Calculated properties

We ran DFT-LDA on W2Mo2SeS7 in P1 (remark: doubtful: it includes the strain energy of another functional's geometry) and found that its mixing enthalpy with respect to Cm WMoSe4 and Cm WMoS4 is 1.404 meV/atom.